| Crystal | Symmetry | Theory | Intraband plasma frequency Ωp [eV] | Fermi velocity vF (rms) [×10⁶ m/s] | Spin-summed Fermi-level DOS [per eV per atom] | Total e–ph coupling constant | Transport e-ph coupling strength (λtr) | Energy below which phonons contribute 50% of the transport coupling constant λtr [meV] |
|---|---|---|---|---|---|---|---|---|
| CaMg2Au | Cmcm | PBEsol + SOC | 4.1 | 0.57 | 0.48 | 0.23 | 0.23 | 16 |